Simulation summary

| Compound | Functional | Remark | Result |
|---|---|---|---|
| WSe2 on GeI2 | r2SCAN+rVV10 | - | binding energy 13.1 meV/Å²; spacing 3.65 Å; interface dipole 0.0418 eV |
| monolayer BN stacked on monolayer HgI2 | r2SCAN+rVV10 | - | binding energy 10.7 meV/Å²; spacing 3.57 Å; interface dipole -0.107 eV |
| Bi2Te3 on MoSi2N4 | r2SCAN+rVV10 | - | binding energy 15.74 meV/Å²; spacing 3.531 Å |
| monolayer HfS2 stacked on monolayer MoSSe | r2SCAN+rVV10 | - | binding energy 15.70 meV/Å²; spacing 3.431 Å; interface dipole 0.057 eV |
| monolayer MoSSe stacked on monolayer PtTeS | r2SCAN+rVV10 | - | binding energy 16.81 meV/Å²; spacing 3.342 Å; interface dipole -0.252 eV |
| SnS2 on HfNBr | r2SCAN+rVV10 | - | binding energy 13.1 meV/Å²; spacing 3.46 Å; interface dipole 0.0471 eV |
| monolayer WTeS stacked on monolayer MoSTe | r2SCAN+rVV10 | - | binding energy 18.3 meV/Å²; spacing 3.64 Å; interface dipole 0.149 eV |
| monolayer ZrSeS stacked on monolayer W0.25Mo0.75Se2 | r2SCAN+rVV10 | - | binding energy 15.57 meV/Å²; spacing 3.398 Å; interface dipole 0.085 eV |
| monolayer MgI2 stacked on monolayer In2Se3-oct | r2SCAN+rVV10 | - | binding energy 10.3 meV/Å²; spacing 3.75 Å; interface dipole -0.105 eV |
| monolayer MgBr2 stacked on monolayer SnSe | r2SCAN+rVV10 | - | binding energy 12.2 meV/Å²; spacing 3.62 Å; interface dipole -0.151 eV |
| Sb2Te2Se on SiH | r2SCAN+rVV10 | - | binding energy 8.73 meV/Å²; spacing 2.918 Å; interface dipole 0.019 eV |
| monolayer GaS stacked on monolayer GeSe | r2SCAN+rVV10 | - | binding energy 15.79 meV/Å²; spacing 3.449 Å; interface dipole -0.063 eV |
| monolayer MoSi2N4 stacked on monolayer MoTe2 | r2SCAN+rVV10 | - | binding energy 18.73 meV/Å²; spacing 3.625 Å; interface dipole -0.144 eV |
| SnSb2Te4 on SnSe2 | r2SCAN+rVV10 | unreliable, as it has next to no gap | binding energy 14.0 meV/Å²; spacing 3.51 Å; interface dipole -0.189 eV |
| Mo0.5W0.5Te2 on GeH | r2SCAN+rVV10 | - | binding energy 9.91 meV/Å²; spacing 2.90 Å; interface dipole -0.00434 eV |
| monolayer PbFI stacked on monolayer InSe | r2SCAN+rVV10 | - | binding energy 10.3 meV/Å²; spacing 3.63 Å; interface dipole -0.0538 eV |
| monolayer WSeS stacked on monolayer ZrS2 | r2SCAN+rVV10 | - | binding energy 15.6 meV/Å²; spacing 3.34 Å; interface dipole -0.0527 eV |
| monolayer PtSTe stacked on monolayer HfSe2 | r2SCAN+rVV10 | - | binding energy 14.62 meV/Å²; spacing 3.642 Å; interface dipole -0.17 eV |
| monolayer W0.5Mo0.5S2 stacked on monolayer WSSe | r2SCAN+rVV10 | - | binding energy 18.0 meV/Å²; spacing 3.50 Å; interface dipole 0.0729 eV |
| monolayer In2Se3-tet stacked on monolayer GaSe | r2SCAN+rVV10 | - | binding energy 11.91 meV/Å²; spacing 3.527 Å; interface dipole 0.026 eV |
| monolayer MoS2 stacked on monolayer W0.25Mo0.75Te2 | r2SCAN+rVV10 | - | binding energy 17.6 meV/Å²; spacing 3.63 Å; interface dipole 0.101 eV |
| monolayer Ca(OH)2 stacked on monolayer WTeS | r2SCAN+rVV10 | - | binding energy 13.7 meV/Å²; spacing 2.33 Å; interface dipole -0.174 eV |
| monolayer PtTeSe stacked on monolayer MoSeS | r2SCAN+rVV10 | - | binding energy 16.27 meV/Å²; spacing 3.344 Å; interface dipole -0.002 eV |
| monolayer CdI2 stacked on monolayer BiTeI | r2SCAN+rVV10 | - | binding energy 9.57 meV/Å²; spacing 3.80 Å; interface dipole -0.0271 eV |
| monolayer PtO2 stacked on monolayer MoTe2 | r2SCAN+rVV10 | - | binding energy 18.1 meV/Å²; spacing 3.13 Å |
| monolayer TiNBr stacked on monolayer MoSe2 | r2SCAN+rVV10 | unreliable, as it has next to no gap | binding energy 13.29 meV/Å²; spacing 3.53 Å; interface dipole -0.045 eV |
| monolayer In2Se3-down stacked on monolayer In2Se3-up | r2SCAN+rVV10 | unreliable, as it has next to no gap | binding energy 12.09 meV/Å²; spacing 3.475 Å; interface dipole -0.197 eV |
| monolayer GeSe stacked on monolayer In2Se3-tet | r2SCAN+rVV10 | - | binding energy 16.2 meV/Å²; spacing 3.36 Å; interface dipole 0.0572 eV |
| monolayer PdS2 stacked on monolayer PtTeS | r2SCAN+rVV10 | - | binding energy 16.85 meV/Å²; spacing 3.075 Å; interface dipole -0.312 eV |
| monolayer ScOBr stacked on monolayer WSe2 | r2SCAN+rVV10 | - | binding energy 12.3 meV/Å²; spacing 3.55 Å; interface dipole -0.0622 eV |